First-principles data

NaHF2 in R-3m by r2SCAN meta-GGA => C11 48.4 GPa, C12 20.9 GPa, C13 31.8 GPa, C33 109 GPa, C44 4.5 GPa, C14 -1.3 GPa
non-crystalline O60Al40, F_O center, site-averaged by HSE06 hybrid DFT (remark: this method failed its lab check; a learned potential made the glass; the carrier often lies away from the defect) => charge-state transition level (0/1-) referenced to the VBM 4.40 eV, charge-state transition level (0/1-) under the CBM 1.07 eV, charge-state transition level (1+/1-) referenced to the VBM 4.90 eV, charge-state transition level (1+/1-) under the CBM 0.56 eV
sodium copper zirconium sulfide NaCuZrS3 in Cmcm, Nb_Zr center by r²SCAN with HSE06 band edges => emission linewidth at 300 K for hole capture by the 0 charge state 0.34 eV
Sc2C (discandium carbide) in P-3m1 by DFT (PBEsol) => mean atomic volume 17.5 Å3/atom
AgGaP2Se6 in P-31c, Se vacancy, in the growth that favours it most by r²SCAN+rVV10 with HSE06 band edges => formation energy at the VBM for charge state 0 0.54 eV, formation energy at the VBM for charge state -1 2.19 eV
SrCuScS3 in Cmcm, Cu on Sc's site by r²SCAN with HSE06 band edges (remark: further charges may be stable) => charge-state transition level (0/1-) referenced to the VBM 0.00 eV, charge-state transition level (0/1-) under the CBM 1.89 eV, charge-state transition level (1-/2-) referenced to the VBM 0.78 eV, charge-state transition level (1-/2-) under the CBM 1.11 eV
yttrium indium chloride YInCl6 in C2/c by PBEsol0 (remark: doubtful: it includes the strain energy of another functional's geometry) => energy difference ΔE with respect to the C2 ordered configuration -6.525 meV/atom
TiVMnFe intermetallic in F-43m by r2SCAN meta-GGA => ħω_p 5.28 eV, Fermi velocity v_F (rms) 5.04 ×10⁵ m/s, resistivity–mean free path product (ρλ) 9.68 ×10⁻¹⁶ Ω m², charge-current spin polarization P_j 24 %
SrMgAg2Al2 intermetallic in P-3m1 by r2SCAN meta-GGA => density of states at the Fermi level 0.37 per eV per atom
calcium lanthanum plutonium nitride CaLaPuN3 in P21/m by r2SCAN meta-GGA => modulus of the Pu atomic spin moment with SO coupling 3.54 μB, total spin moment (SOC included) 3.85 μB per formula unit
Mg4Pd5Pt4 in I4/m by r2SCAN meta-GGA => Re(ε) at 633 nm -8.8, imaginary permittivity ε″ at 633 nm 21
Sr5Cr2N6 in C2/c, at 600 K by r2SCAN meta-GGA => intragranular κ_lat along the a axis (grain size 100 nm) 0.92 W/mK, grain-interior phonon thermal conductivity parallel to b at 100 nm grain size 0.78 W/mK, lattice thermal conductivity κ_L of an individual 100 nm crystallite along the c axis 0.87 W/mK
lithium strontium zirconium chloride Li2SrZrCl8 in P-1 by r²SCAN+rVV10 => electric field gradient V_zz at Li 0.091 ×10²¹ V/m², electric field gradient asymmetry η at the lithium nucleus 0.35, Li quadrupolar coupling magnitude 0.088 MHz, position of the highest-frequency peak in the lithium NQR spectrum 0.045 MHz, electric field gradient V_zz at Sr 6.44 ×10²¹ V/m², electric field gradient asymmetry η at the strontium nucleus 0.86
TiCoIrPt intermetallic in Pmmm by r2SCAN meta-GGA => total magnetic moment per atom 0.00 μB per atom
Hf2NiPdCu2Al2 in P-4m2 by r2SCAN meta-GGA => mean atomic volume 14.8 Å3/atom
RhPt2Cu in P4/mmm by r2SCAN meta-GGA => average net Bader charge per Rh atom 0.10 e, average net Bader charge per Pt atom -0.27 e, average net Bader charge per Cu atom 0.45 e